First-principles data

Within MACE-MPA-0+D3(BJ) (machine-learned potential), Ga₆NAs₅ in P3m1, #156 is found to have a unit cell volume (12 atoms) of 251.5 Å³ and a volume per atom of 20.96 Å³. Cd₄SeTe₃ in P3m1, #156 was studied in r²SCAN, where its unit cell volume equals 269.7 Å³ and its number of formula units Z equals 1. Within r2SCAN+rVV10, Y₆MgSe₈ in Fm-3m, #225 is found to have a unit cell volume (60 atoms) of 1486 Å³. Within PET-OMat-S (machine-learned potential), ZnAlPS in R3m is found to have a unit cell volume (hexagonal axes) of 246.3 Å³, a number of atoms in the cell of 12 and a volume per atom of 20.53 Å³.